First-principles data

Within r2SCAN+rVV10, CaCd2P2 in P-3m1 is found to have a cell volume (5 atoms) of 110.5 Å³.